cubic MoBaO₃, +1% [001] uniaxial strain by PBEsol+DMFT → linear specific heat coefficient γ 8.535 mJ/(mol K²)
NiPtIr₂ [I-4m2], under biaxial strain of +1.5% in the (001) plane by PBEsol+DMFT → linear specific heat coefficient γ 15.372 mJ/(mol K²)
VMgBr₆ [R-3] by PBEsol+DMFT → linear specific heat coefficient γ 74.656 mJ/(mol K²)
Zn₃La₇N₂ [Cmmm] by r²SCAN → energy above hull (E_hull) 75 meV atom⁻¹, cohesive energy 4.10 eV/atom, density of states at the Fermi level 0.65 per eV per atom, unenhanced Sommerfeld coefficient γ 18.4 mJ/(mol K²), density 6.38 g/cm³
Er3Au3Sb4 [I-43d] by r²SCAN → phonon entropy Sph(50 K) 80 J/(mol K), phonon entropy Sph(100 K) 200 J/(mol K), phonon entropy Sph(200 K) 356 J/(mol K), phonon entropy Sph(298 K) 452 J/(mol K), phonon entropy Sph(600 K) 624 J/(mol K), phonon entropy Sph(1000 K) 751 J/(mol K)
WPd12 [Im-3], (001) surface, 3.7 Å film by PBEsol+DMFT → linear specific heat coefficient γ 8.75 mJ/(mol K²)
Ti2MnFeIr2Ga2 [P-4m2] by r²SCAN → energy above hull (E_hull) 41 meV atom⁻¹, cohesive energy 5.26 eV/atom, density of states at the Fermi level 0.42 per eV per atom, unenhanced Sommerfeld coefficient γ 7.92 mJ/(mol K²), density 10.8 g/cm³, formation energy with SOC -0.604 eV/atom
ordered WVS₀.₅Te₃.₅ [P3m1], under biaxial strain of +2% in the (0001) plane by PBEsol+DMFT → linear specific heat coefficient γ 19.902 mJ/(mol K²)
Na₂Sb₄O₇ [C2/c] by r²SCAN → phonon entropy Sph(50 K) 40 J/(mol K), phonon entropy Sph(100 K) 109 J/(mol K), phonon entropy Sph(200 K) 233 J/(mol K), phonon entropy Sph(298 K) 330 J/(mol K), phonon entropy Sph(600 K) 532 J/(mol K), phonon entropy Sph(1000 K) 692 J/(mol K)
Zr₂ScBa₃O₉ [P-3m1] by r²SCAN → energy above hull (E_hull) 33 meV atom⁻¹, cohesive energy 6.55 eV/atom, density of states at the Fermi level 0.36 per eV per atom, unenhanced Sommerfeld coefficient γ 12.6 mJ/(mol K²), density 5.85 g/cm³
Zn₂NiSc₃ [P4/mmm], (110) facet, 4.6 Å slab by PBEsol+DMFT → linear specific heat coefficient γ 19.560 mJ/(mol K²)
AlB₁₂C₆N₁₀ [Amm2] by r²SCAN+rVV10, harmonic → upper-to-lower edge frequency ratio of the lowest phonon band gap (r2SCAN, 1 if no gap) 1, zero-point energy EZP from r2SCAN phonons 152.4 meV atom⁻¹, vib. entropy (298 K, r2SCAN) 220 J/(mol K)
CaZnGa [Pnma] by r²SCAN → energy above hull (E_hull) 5 meV atom⁻¹, cohesive energy 2.62 eV/atom, density of states at the Fermi level 0.45 per eV per atom, unenhanced Sommerfeld coefficient γ 3.18 mJ/(mol K²), density 4.69 g/cm³
Ga₃Co₂Mn [P4/mmm] by r²SCAN → phonon entropy Sph(50 K) 10.8 J/(mol K), phonon entropy Sph(100 K) 51.0 J/(mol K), phonon entropy Sph(200 K) 127.8 J/(mol K), phonon entropy Sph(298 K) 181.8 J/(mol K), phonon entropy Sph(600 K) 282.6 J/(mol K), phonon entropy Sph(1000 K) 358.2 J/(mol K)
RuCo5Cu2 [P-6m2] by PBEsol+DMFT → linear specific heat coefficient γ 83.12 mJ/(mol K²)
Ir₂Nb₅Ti [P-4m2] by r²SCAN → energy above hull (E_hull) 0.0 meV atom⁻¹, cohesive energy 6.92 eV/atom, density of states at the Fermi level 0.54 per eV per atom, unenhanced Sommerfeld coefficient γ 10.08 mJ/(mol K²), density 11.08 g/cm³, formation energy with SOC -0.541 eV/atom
In₃Ni₂Mg₄ [C2/m] by r²SCAN → energy above hull (E_hull) 25 meV atom⁻¹, cohesive energy 2.76 eV/atom, density of states at the Fermi level 0.29 per eV per atom, unenhanced Sommerfeld coefficient γ 6.12 mJ/(mol K²), density 5.41 g/cm³
Co2N [Pbcn] by PBEsol+DMFT → linear specific heat coefficient γ 12.300 mJ/(mol K²)
MgCd4Se5 [I-4m2] by GGA-PBEsol → lowest q = 0 optical phonon frequency ν_opt (minus sign if imaginary) 35.36 cm^-1, mean coefficient of linear thermal expansion at T = 300 K 2.768 ppm/°C, thermodynamic Grüneisen parameter γth at 300 K 0.298, constant-pressure heat capacity at 300 K 238.7 J/(mol K), S at 298.15 K 418.7 J/(mol K)
In₄Pt₁₅Mn [P4/mmm] by r²SCAN → energy above hull (E_hull) 4 meV atom⁻¹, cohesive energy 5.35 eV/atom, density of states at the Fermi level 0.85 per eV per atom, unenhanced Sommerfeld coefficient γ 40.0 mJ/(mol K²), density 17.93 g/cm³, formation energy with SOC -0.412 eV/atom
SrMgIrO6 [P312] by r²SCAN → energy above hull (E_hull) 167 meV atom⁻¹, cohesive energy 4.70 eV/atom, density of states at the Fermi level 0.30 per eV per atom, unenhanced Sommerfeld coefficient γ 6.48 mJ/(mol K²), density 5.34 g/cm³, formation energy with SOC -1.636 eV/atom
SnCrAgSe₄ [Imma] by r²SCAN → heat capacity at constant volume (50 K) 60.9 J/(mol K), heat capacity at constant volume (100 K) 120.4 J/(mol K), heat capacity at constant volume (200 K) 156.8 J/(mol K), heat capacity at constant volume (298 K) 166.6 J/(mol K), heat capacity at constant volume (600 K) 172.2 J/(mol K), heat capacity at constant volume (1000 K) 173.6 J/(mol K)
YMgZn10 [Pmmm] by r²SCAN → energy above hull (E_hull) 56 meV atom⁻¹, cohesive energy 1.91 eV/atom, density of states at the Fermi level 0.25 per eV per atom, unenhanced Sommerfeld coefficient γ 7.2 mJ/(mol K²), density 6.54 g/cm³
TaV5Cr6 [Cmmm] by r²SCAN → energy above hull (E_hull) 87 meV atom⁻¹, cohesive energy 4.30 eV/atom, density of states at the Fermi level 0.91 per eV per atom, unenhanced Sommerfeld coefficient γ 25.8 mJ/(mol K²), density 7.81 g/cm³, formation energy with SOC 0.050 eV/atom